DFT results

1. NpInRb2Br6 (P21/c): r2SCAN+U magnetic moment per atom 0.40 Bohr magnetons per atom
2. CoSr2SbO6 (I4/mmm): r2SCAN+U energy above hull (E_hull) 12 meV per atom, mass per unit volume 6.05 g cm⁻³, ΔHf (incl. SOC) -2.277 eV/atom
3. Fe8TiSc3 (R3m): r2SCAN meta-GGA 3d-projected local density of states at the Fermi level per eV per scandium atom 0.18, 3d-projected local density of states at the Fermi level per eV per titanium atom 0.22, 3d-projected local density of states at the Fermi level per eV per iron atom 0.14
4. CuRbO2 (Cmcm): r2SCAN meta-GGA weighted surface energy of the Wulff shape 0.32 J/m^2, relative area of the most exposed facet family in the Wulff construction 67 %, degree of flatness of the equilibrium particle shape 1.65, elongation of the equilibrium crystal shape 3.65, sphericity (Wulff construction) 0.69, formation energy at a particle size of 5 nm -1.072 eV/atom
5. PaInLiCl6 (P-31c): r2SCAN+rVV10 magnetisation μ0M 0.044 T
6. InAgSe2 (R-3m), +1.5% biaxial strain in the (11-20) plane: DFT-LDA calculated electronic band gap 0.00 eV; vs expt.: unstrained InAgSe2 (chalcopyrite, I-42d): band gap 1.25 eV
7. beta-V2Mg2O7: r2SCAN meta-GGA modulus of rigidity 44.1 GPa, Young's modulus of elasticity 113 GPa, Poisson's ratio (μ) 0.28, mass per unit volume 3.29 g cm⁻³, bulk modulus 84.7 GPa, universal elastic anisotropy (AU) 0.61; vs expt.: density 3.26 g/cm³ (triclinic, calculated from unit cell, X-ray)
8. ZrTa2Ge6 (C222): HSE06 hybrid DFT calculated electronic band gap 0.00 eV